DFT results

DFT (r2SCAN) run on LuRu2 (P63/mmc) finished: elastic constant (C11) = 264 GPa, elastic constant (C12) = 173 GPa, elastic constant (C13) = 148 GPa, elastic constant (C33) = 250 GPa, elastic constant (C44) = 49.0 GPa